Calculated properties

Cs2Mn3Te4 [Ibam, #72] by r2SCAN+rVV10 → magnetization M 0.0 μB/atom